With HSE06 hybrid DFT, we obtain for the (100) surface of Cu2SiS3 in Cmc21 (ending in CuS over SiS, from the bulk band edges) a conduction band minimum below the vacuum level of 3.31 eV. With r2SCAN meta-GGA, we obtain for monoclinic ordered Ge0.2Si0.8 in No. 12 a lowest optical phonon frequency at Γ (imaginary shown as negative) of 100.9 1/cm, a mean phonon thermal conductivity κph at a temperature of 300 K of 57.81 W/mK and a direction-averaged lattice contribution to the thermal conductivity at room temperature with every element isotopically pure of 64.39 W/mK. Experimentally, Ge0.2Si0.8 (alloy, Fd-3m) has a thermal conductivity of 9 W/(m K) (298 K, bulk alloy, approximate). With PBEsol+DMFT, we obtain for A15 Mo3Sn in Pm-3n (+1.6% biaxial strain in the (110) plane) a maximum long-time d-shell magnetic moment in the paramagnetic phase of 0.060 Bohr magnetons, a largest instantaneous d-shell magnetic moment of 1.774 Bohr magnetons and a mass enhancement m*/m of 1.123. Calculations on orthorhombic Ba2Pb in No. 62 with r2SCAN meta-GGA yield an E_hull of 0.0 meV/atom, a cohesive energy of 3.04 eV per atom, a crystal density of 5.88 g/cm^3 and a ΔEf with SOC of -0.764 eV per atom. Measurements on it find a formation enthalpy of -201 kJ/mol. With r2SCAN meta-GGA, we obtain for the (0001) surface of epsilon-NiIn in P6/mmm (ending in 2 In over Ni3In) a work function Φ of 4.51 eV. With r2SCAN+rVV10, we obtain for BiSn4Te2Se in P2/m a bulk elastic modulus of 51 GPa. With r2SCAN meta-GGA, we obtain for tetragonal YTiTaIr2 in No. 119 a modulus of rigidity of 53.4 GPa, an elastic modulus of 145 GPa, a Poisson's ratio of 0.36, a crystal density of 11.8 g/cm^3, an incompressibility K of 171 GPa and an AU of 0.12. Calculations on tetragonal Ni5Si3 in No. 108 with r2SCAN meta-GGA yield a volume-normalised absorption cross-section of a small spherical particle in water over 400–700 nm of 18 μm²/μm³ and a volume-normalised absorption cross-section of a small spherical particle in water over 700–1350 nm of 4.7 μm²/μm³. With r2SCAN meta-GGA, we obtain for NaAlMo2O8 in C2/c a bulk elastic modulus of 44 GPa. With DFT (PBEsol), we obtain for GdSnN in P4/nmm (at 0.5 GPa) a lowest optical phonon frequency at Γ (imaginary shown as negative) of 38.70 1/cm. With r2SCAN meta-GGA, we obtain for hexagonal Mn2Ge in No. 189 a fractional change in magnetic moment per fractional change in volume of 0.53 and an incompressibility K of 125 GPa. Calculations on orthorhombic Sr6Ag2Ga in No. 69 with r2SCAN meta-GGA yield an interband ε2 at 0.5 eV of 87, an interband ε2 at 0.75 eV of 36, an interband ε2 at 1 eV of 21, an interband ε2 at 1.25 eV of 18, an interband ε2 at 1.5 eV of 15 and an interband ε2 at 2 eV of 7.5. With r2SCAN meta-GGA, we obtain for orthorhombic LaMgPtZn2 in No. 44 (remark: metallic, and in good metals electrons carry most of the heat) a bulk modulus divided by modulus of rigidity of 3.03, a speed of longitudinal sound waves of 3.71 km s⁻¹, a shear-wave speed cs of 1.78 km s⁻¹, an average speed of sound of 2.00 km s⁻¹, a characteristic Debye temperature Θ of 217 K and a κ_min of 0.54 W/mK. With HSE06 hybrid DFT, we obtain for tetragonal NbVW in No. 107 (on the lattice of VCrW) a calculated energy band gap of 0.00 eV. Calculations on orthorhombic Ca2Sn4SeS5 in No. 65 with r2SCAN meta-GGA yield a formation energy per atom of -1.07 eV per atom. With r2SCAN+rVV10, we obtain for orthorhombic KSrBi in No. 62 a Bader volume averaged over K sites of 25.5 Å3, a Bader volume averaged over Sr sites of 24.8 Å3 and a Bader volume averaged over Bi sites of 72.7 Å3.